Calculated properties

Task: estimate the DFT-r2SCAN result for tetragonal LiTiPd6 (space group P4/mmm, no. 123).
Answer: unit cell volume 116.7 Å³, number of atoms in the cell 8 and volume per atom 14.59 Å³